crystal; space group; method; real part of the dielectric function at 633 nm; dielectric loss factor ε″ at 633 nm wavelength
Ba4PtSi3; Pmm2; r2SCAN; 4.7; 11